{"formula": "CaMgSb₂", "sg": "Pnma, orthorhombic", "xc": "r2SCAN+rVV10", "ΔEf [eV/atom]": -0.78}
{"formula": "Co₃Ir", "sg": "Cmmm, orthorhombic", "xc": "r²SCAN", "Co 3d PDOS at EF (states/eV/Co atom)": 0.76, "Ir 5d PDOS at EF (states/eV/Ir atom)": 0.72}
{"formula": "Sm₄Cd₂PdPtO₁₂", "sg": "R3, rhombohedral", "xc": "r²SCAN", "crystallographic density Dx [g/cm^3]": 8.14, "energy relative to competing phases [meV/atom]": 73}
{"formula": "BaPb₄Te₅", "sg": "Immm, orthorhombic", "xc": "r²SCAN", "volume per atom [Å3/atom]": 36.8}